- trigonal Hf5S3Se5Te2 (P3m1): rVV10 unit cell volume 387.6 Å³, number of atoms in the cell 15
- Nb2Al (Fmmm): DFT-PBEsol unit cell volume (Z = 4) 203.1 Å³